First-principles data

Task: estimate the PBEsol result for InAg2AsS4 (space group Fmm2) (remark: doubtful: the cells may differ in a second way, such as a distortion that only some of them made, so their differences needn't come from the stated change).
Answer: energy relative to the I-4 ordering -14.08 meV/atom